## monoclinic MgPd₆Au₂ in No. 12
DFT-r2SCAN results
energy above hull: 8 meV/atom
cohesive energy: 3.96 eV/atom
states at Fermi level: 0.83 per eV per atom
unenhanced Sommerfeld coefficient: 17.55 mJ/(mol K²)
density: 12.51 g/cm³
formation energy with spin-orbit coupling: -0.283 eV/atom

## tetragonal Hf₅NbRu₄ in No. 123
DFT-r2SCAN results
energy above hull: 21 meV/atom
cohesive energy: 7.01 eV/atom
states at Fermi level: 0.41 per eV per atom
unenhanced Sommerfeld coefficient: 9.6 mJ/(mol K²)
density: 13.22 g/cm³
formation energy with spin-orbit coupling: -0.679 eV/atom

## orthorhombic Mo₅Pt₃ in No. 65
DFT-r2SCAN results
energy above hull: 63 meV/atom
cohesive energy: 5.85 eV/atom
states at Fermi level: 0.66 per eV per atom
unenhanced Sommerfeld coefficient: 12.56 mJ/(mol K²)
density: 14.48 g/cm³
formation energy with spin-orbit coupling: -0.197 eV/atom

## hexagonal YGa₃ in No. 194
DFT-r2SCAN results
energy above hull: 8 meV/atom
cohesive energy: 3.74 eV/atom
states at Fermi level: 0.25 per eV per atom
unenhanced Sommerfeld coefficient: 2.32 mJ/(mol K²)
density: 6.45 g/cm³